Computed values

[r2SCAN meta-GGA] LaZn3Al in I4mm: net magnetization = 0.0 Bohr magnetons per atom
[CAM-B3LYP] Rb5Li6B11O22 in C2, r2SCAN-optimized structure: calculated electronic band gap = 9.2 eV